{"compound": "BaCdGa4O8", "space_group": "P-31m", "method": "r2SCANh", "magnetic moment per atom [μB/atom]": 0.0}
{"compound": "CdZnO2", "space_group": "Pna21", "system": "F on O's site, site 4a at 0.06 0.61 0.36", "method": "r2SCAN with HSE06 band edges", "remark": "further charges may be stable; Its formation energy is below zero at every Fermi level, so either the crystal takes up this defect in bulk, or a competing phase that would limit it isn't listed", "(+1/0) level relative to the valence band maximum [eV]": 1.58, "donor ionization energy (+1/0) [eV]": 0.02}
{"compound": "hafnium diantimonide", "space_group": "I4/mcm", "system": "(101) surface plane, 9.0-Å-thick slab", "method": "HSE06", "WF [eV]": 4.9}
{"compound": "Mg2Al2S3Te2", "space_group": "P-3m1", "method": "HSE12", "theoretical minimum direct band gap [eV]": 4.030}
{"compound": "Y2Ir2Sn", "space_group": "Immm", "method": "r²SCAN", "nearest-neighbour spacing d(Ir–Ir) [Å]": 2.56, "closest Ir–Sn contact distance [Å]": 2.72, "closest Y–Ir contact distance [Å]": 2.99}
{"compound": "rhombohedral Ga2O3 (0001) covered by TiGe2 (001), coincidence cell 2", "method": "r2SCAN+rVV10", "remark": "this method failed a lab check: work of separation", "work of interfacial separation [J m⁻²]": 1.51}
{"compound": "Fe2P-type dimanganese phosphide", "space_group": "P-62m", "method": "r²SCAN", "r.m.s. amplitude of thermal vibration of Mn along the c-axis at T = 298 K [Å]": 0.072, "root mean square atomic displacement (Mn, ⊥ c, 298 K) [Å]": 0.069, "r.m.s. amplitude of thermal vibration of P along the c-axis at T = 298 K [Å]": 0.069, "root mean square atomic displacement (P, ⊥ c, 298 K) [Å]": 0.068}
{"compound": "Ba3CuAu", "space_group": "C2/m", "method": "r2SCAN+rVV10", "Vzz(Cu) [×10²¹ V/m²]": -4.50, "copper electric field gradient (EFG) asymmetry parameter": 0.74, "magnitude of CQ(Cu) [MHz]": 23.9, "position of the highest-frequency peak in the copper NQR spectrum [MHz]": 13.0}
{"compound": "YTaPt6", "space_group": "P4/mmm", "method": "r²SCAN", "elastic stiffness C11 [GPa]": 340, "elastic stiffness C12 [GPa]": 170, "elastic stiffness C13 [GPa]": 167, "elastic stiffness C33 [GPa]": 333, "elastic stiffness C44 [GPa]": 112, "elastic stiffness C66 [GPa]": 123}
{"compound": "Zn2SnS4", "space_group": "I-42m", "method": "r²SCAN", "elastic stiffness C11 [GPa]": 58.1, "elastic stiffness C12 [GPa]": 29.4, "elastic stiffness C13 [GPa]": 34.4, "elastic stiffness C33 [GPa]": 68.8, "elastic stiffness C44 [GPa]": 36.1, "elastic stiffness C66 [GPa]": 34.4}
{"compound": "La6Cu5Ga", "space_group": "Cmmm", "method": "r²SCAN", "unscreened intraband plasma energy [eV]": 3.62, "minimum unscreened plasma energy over polarizations [eV]": 3.50, "lowest-energy plasmon [eV]": 11.38, "−ε′/ε″ (633 nm)": 0.18, "solar absorptance of an opaque sample [%]": 40, "fraction of daylight transmitted by a 10-nm-thick film [%]": 27}
{"compound": "Zr3Ni4Ge4", "space_group": "Immm", "system": "free holes", "method": "r2SCAN with spin–orbit coupling", "remark": "The undoped crystal's own electrons and holes change the coefficient by 10 μV/K or more up to 10²⁰ per cm³ at 300 K, up to 10²¹ at 600 K and up to 10²¹ at 900 K, and the second set's often at heavier doping and lower temperature too. Those values hang on the overlap, and on giving electrons and holes the same relaxation time. HSE06 gives these bands no gap", "thermoelectric power (TEP) at 600 K with doping of 1e+18 per cubic centimetre [uV/K]": 16, "thermoelectric power (TEP) at 600 K with doping of 1e+19 per cubic centimetre [uV/K]": 16, "thermoelectric power (TEP) at 600 K with doping of 1e+20 per cubic centimetre [uV/K]": 17, "thermoelectric power (TEP) at 600 K with doping of 1e+21 per cubic centimetre [uV/K]": 25}
{"compound": "Rb2Y2PuS6", "space_group": "C2/m", "method": "r2SCAN+rVV10", "largest sphere-integrated spin magnetic moment [μ_B]": 3.99}
{"compound": "Li3SrMnN3", "space_group": "R-3", "method": "r²SCAN", "3d orbital population per Mn atom (occupied states)": 5.2, "occupied Mn 3d band center relative to the valence band maximum [eV]": -3.18, "2p orbital population per N atom (occupied states)": 4.5, "occupied N 2p band center relative to the valence band maximum [eV]": -2.82}
{"compound": "protactinium(IV) chloride", "space_group": "I4_1/amd", "system": "(110) surface plane, 11.7-Å-thick slab", "method": "HISS", "magnetic moment per atom [μB/atom]": 0.2}
{"compound": "KPbPaS4", "space_group": "Imma", "method": "r2SCAN+rVV10", "mh* (∥ c) [m_e]": 0.92, "hole effective mass along the b axis [m_e]": 1.1, "a-axis hole mass mh,a [m_e]": 1.9}